Be1 Hg3 S4 [P-43m, cubic]
functional: r2SCAN
unit-cell volume (Z = 1): 180.0 Å³